Computed values

r2SCAN+rVV10 run on MnSb(10-10) deposited on SrCuAs(10-12) finished: smallest cross-interface atomic separation = 2.59 Å, interface dipole Δ = 1.40 eV
r2SCAN+rVV10 run on TiGe2(010) deposited on Ba3V2O8(0001) finished: smallest cross-interface atomic separation = 3.32 Å, interface dipole Δ = 1.23 eV
r2SCAN+rVV10 run on Ni3Se2(11-20) deposited on LiOH(001) finished: smallest cross-interface atomic separation = 2.02 Å, interface dipole Δ = 2.72 eV
r2SCAN+rVV10 run on NdZn(110) deposited on Zr3GeO8(001), lattice match 2 finished: smallest cross-interface atomic separation = 2.36 Å, interface dipole Δ = -0.266 eV
r2SCAN+rVV10 run on Pm-3m TiIr3(100) on Fm-3m PbSe(100) finished: smallest cross-interface atomic separation = 2.47 Å
r2SCAN+rVV10 run on Bi2Ir2O7(111) deposited on RbLuSe2(0001) finished: smallest cross-interface atomic separation = 2.76 Å, interface dipole Δ = 4.26 eV
r2SCAN+rVV10 run on Pnma LaAsTe(001) on Fd-3m Ge(100) finished: smallest cross-interface atomic separation = 2.59 Å, interface dipole Δ = -1.02 eV
r2SCAN+rVV10 run on Sb(0001) deposited on CsAu(110) finished: smallest cross-interface atomic separation = 2.77 Å, interface dipole Δ = 1.76 eV
r2SCAN+rVV10 run on P63/mmc Co(0001) on R3m Sb2TeSe2(0001) finished: smallest cross-interface atomic separation = 2.68 Å
r2SCAN+rVV10 run on NdSe(100) deposited on TmNiSb(110) finished: smallest cross-interface atomic separation = 2.70 Å, interface dipole Δ = -1.42 eV
r2SCAN+rVV10 run on Fm-3m Ir(110) on Pnma NdRhO3(100) finished: smallest cross-interface atomic separation = 1.92 Å, interface dipole Δ = 0.63 eV
r2SCAN+rVV10 run on Imm2 Cu2SnTe3(121) on P-3m1 La2O3(01-11) finished: smallest cross-interface atomic separation = 2.00 Å, interface dipole Δ = 0.93 eV
r2SCAN+rVV10 run on NiSi2(111) deposited on Xe(111) finished: smallest cross-interface atomic separation = 3.82 Å, interface dipole Δ = 0.220 eV
r2SCAN+rVV10 run on Fm-3m ZrC(100) on I4/mmm Ba2PbO4(001) finished: smallest cross-interface atomic separation = 1.96 Å, interface dipole Δ = 1.80 eV
r2SCAN+rVV10 run on I4/mmm ZrAl3(101) on R3m InGaZnO4(11-20) finished: smallest cross-interface atomic separation = 1.78 Å, interface dipole Δ = 0.665 eV
r2SCAN+rVV10 run on Im-3m Mo(110) on Pnma YF3(010) finished: smallest cross-interface atomic separation = 2.25 Å, interface dipole Δ = 0.98 eV
r2SCAN+rVV10 run on Co2Si(101) deposited on CdGeAs2(110) finished: smallest cross-interface atomic separation = 2.22 Å, interface dipole Δ = 0.23 eV
r2SCAN+rVV10 run on YCu5(0001) deposited on GeSb2Te4(0001) finished: smallest cross-interface atomic separation = 2.55 Å, interface dipole Δ = 0.21 eV
r2SCAN+rVV10 run on AcH2(110) deposited on MgGeP2(001) finished: smallest cross-interface atomic separation = 1.92 Å
r2SCAN+rVV10 run on Cd(0001) deposited on PrOI(001) finished: smallest cross-interface atomic separation = 3.66 Å, interface dipole Δ = 0.24 eV
r2SCAN+rVV10 run on SrSn(010) deposited on Cu2O(111) finished: smallest cross-interface atomic separation = 2.35 Å, interface dipole Δ = -1.97 eV
r2SCAN+rVV10 run on trigonal GeO2(10-11) deposited on Te(10-10) finished: smallest cross-interface atomic separation = 2.07 Å
r2SCAN+rVV10 run on TaAs(001) deposited on NiAl(110) finished: smallest cross-interface atomic separation = 2.50 Å, contact potential difference = -0.547 eV
r2SCAN+rVV10 run on Pm-3m HfIr3(100) on Fm-3m TmN(100) finished: smallest cross-interface atomic separation = 2.30 Å, interface dipole Δ = 1.67 eV